With r2SCAN, we obtain for La2MnNiGe4 (#38) a magnitude of the Ni quadrupole coupling constant of 5.32 MHz and a Ni NQR frequency ν_NQR (highest line) of 2.91 MHz.

With r2SCAN+U, we obtain for MgV5O10 (#1) an average atomic basin volume of magnesium from Bader analysis of 4.7 Å³, an average atomic basin volume of vanadium from Bader analysis of 7.5 Å³ and an average atomic basin volume of oxygen from Bader analysis of 13.4 Å³.

Calculations on CuNiP2O7 (#5) (at 300 K) with r2SCAN+U yield a percentage ratio of third-order to harmonic forces under classical thermal sampling of 13 and a coherences' conductivity κ_C as a percentage of total lattice thermal conductivity of 30.

Calculations on LaY3Ag2 (P4/mmm) with r2SCAN yield a heat of formation of -0.19 eV atom⁻¹.

Calculations on Pm2GeI2 (P-3m1) with r2SCAN+rVV10 (remark: 4f levels left out) yield an E_above_hull of 0.0 meV/atom, a crystallographic density D_x of 5.90 g cm⁻³ and a ΔE_f with SOC of -1.435 eV atom⁻¹.

With PBEsol, we obtain for a neutral Al vacancy in BaAg2AlSe4 (I222) (32-atom cell, from the pure elements) a defect formation enthalpy ΔH_f of 3.99 eV.

Calculations on PrOI (#129) (at 300 K) with r2SCAN+rVV10 yield a 50% thermal conductivity accumulation frequency of 59 cm-1 and a 90% thermal conductivity accumulation frequency of 360 cm-1.

Calculations on Fe2Co2Ni5 (C2/m) with r2SCAN yield a Drude plasma frequency of 6.05 eV, a root mean square (RMS) electron velocity on the Fermi surface of 4.44 ×10⁵ m/s, a ρλ of 9.46 ×10⁻¹⁶ Ω m², a minimum unscreened plasma frequency of 5.94 eV, a maximum Drude plasma frequency of 6.13 eV and a resistivity–mean free path product along the best axis of 8.79 ×10⁻¹⁶ Ω m².

Calculations on TiSn6F16 (#15) with r2SCAN + SOC yield a spin splitting of the valence band of 0.00 meV, a coefficient α of the SOC-induced valence-band spin splitting of 0.00 eV Å, a spin-splitting energy ΔE (CB) of 0.00 meV and a spin-splitting coefficient α for conduction electrons of 0.00 eV Å.

Calculations on Ba2GaAsTe5 (#62) with r2SCAN+rVV10 yield a calculated band gap E_g of 1.24 eV.

With HSE06, we obtain for Mo2TeS3 (P3m1) a calculated minimum direct energy gap of 1.14 eV, a calculated energy gap including spin-orbit interaction of 0.56 eV and a calculated minimum direct band gap with spin-orbit coupling of 1.00 eV.

Calculations on Ag2GeS3 (Cmc21) with r2SCAN+rVV10 yield a heat of formation of -0.28 eV atom⁻¹. In the lab, it shows a formation enthalpy of -198 kJ/mol (298 K, EMF).

Calculations on Ca2Cu6As5 (#139) with r2SCAN yield an average net Bader charge per Ca atom of 1.44 e, an average net Bader charge per Cu atom of 0.17 e and an average net Bader charge per As atom of -0.78 e.

With r2SCAN, we obtain for La (Im-3m) a d_NN(La–La) of 3.68 Å.

Calculations on Al on Sn's site in Cu2HgSnTe4 (I-42m) with HSE06 yield an acceptor ionization energy (0/1−) of 0.03 eV and a (0/1−) charge transition level below the CBM of 0.36 eV.

With r2SCAN, we obtain for ZrTaCu (#129) a bare conduction-electron plasma energy E_p of 4.98 eV, a minimum unscreened plasma energy over polarizations of 3.48 eV, a first (lowest) plasmon energy of 18.40 eV, a solar absorptance α_s (opaque) of 42 %, a light transmittance τ_v of a 10 nm layer of 18 % and a spectral extent of optical hyperbolicity of 0.00 eV.

Calculations on the CaI2/PtSSe vdW heterojunction with r2SCAN+rVV10 yield a binding energy between the layers of 10.1 meV Å⁻², an interfacial distance of 3.71 Å and an interface dipole Δ of -0.104 eV.

With PET-OMat-S (machine-learned potential), we obtain for HfCdNAs (#166) (remark: without LO-TO splitting) a top zone-centre optical mode of 602 cm-1.

Calculations on MgHfIrAl (#216) with r2SCAN yield an electron effective mass m* of 1.30 m₀.

Calculations on YMg3Ni8 (#160) with r2SCAN yield a magnetic moment per atom of 0.00 μ_B/atom.

With r2SCAN, we obtain for La5Pd5Ag2 (#12) a main component V_zz of the EFG tensor at Ag of 11.9 ×10²¹ V/m² and a η of the EFG at Ag of 0.71.

With DD-RSH-CAM, we obtain for Si_Zr in monoclinic ZrO2 (remark: further charges may be stable) a (2+/0) charge transition level above the VBM of 2.09 eV, a (2+/0) charge transition level below the CBM of 4.19 eV, an acceptor ionization energy (0/1−) of 5.10 eV and a (0/1−) charge transition level below the CBM of 1.17 eV.

Calculations on Ca5Al6O14 (Cmc21) with r2SCAN yield a Ca root mean square displacement (1D RMSD) at 298 K of 0.090 Å, an Al root mean square displacement (1D RMSD) at 298 K of 0.069 Å and an O root mean square displacement (1D RMSD) at 298 K of 0.088 Å.

Calculations on Sr8MgMn6O20 (#1) with r2SCAN+U yield a Mn–O nearest-neighbor distance of 1.79 Å, a Mg–O nearest-neighbor distance of 1.93 Å and a Sr–O nearest-neighbor distance of 2.33 Å.

With r2SCAN, we obtain for RhPtGe2 (Pmc21) a mean imaginary dielectric constant ε₂ due to interband transitions at wavelengths of 800 to 2500 nm of 14.

With r2SCAN+rVV10, we obtain for ilmenite-type TiSnO3 (R-3) (at 600 K) a percentage ratio of third-order to harmonic forces under classical thermal sampling of 23, a four-phonon percentage of the total scattering rate of heat-carrying phonons of 12 and a coherences' conductivity κ_C as a percentage of total lattice thermal conductivity of 11.

Calculations on BaGa2Te2S2 (Cccm) with r2SCAN+rVV10 yield a shear modulus μ of 16.4 GPa, a Young's modulus of 41.7 GPa, a Poisson ratio (ν) of 0.27, a crystallographic density D_x of 4.58 g cm⁻³, a bulk modulus of 29.3 GPa and a universal anisotropic index of 1.0.

With r2SCAN, we obtain for Sc6GeTe2Se3 (#12) a Drude plasma frequency of 3.04 eV, a root mean square (RMS) electron velocity on the Fermi surface of 3.96 ×10⁵ m/s, a ρλ of 22.1 ×10⁻¹⁶ Ω m², a minimum unscreened plasma frequency of 2.87 eV, a maximum Drude plasma frequency of 3.35 eV and a resistivity–mean free path product along the best axis of 19.0 ×10⁻¹⁶ Ω m².

Calculations on Y6Mg23Ga (#225) with r2SCAN yield a real relative permittivity (n² − k²) at 633 nm of -9.7 and an ε″(633 nm) of 22.

Calculations on Sc4GeTeSe2 (#10) with r2SCAN yield a C46 of 17.3 GPa.

With r2SCAN, we obtain for CrNi3Sb4 (#164) a density of states at the Fermi energy of 0.45 per eV per atom.

With r2SCAN, we obtain for Si_Nb in NbO (#221) (1 in 12) an average DOS within approximately ±0.4 eV of the Fermi level of 0.335 states/eV per atom.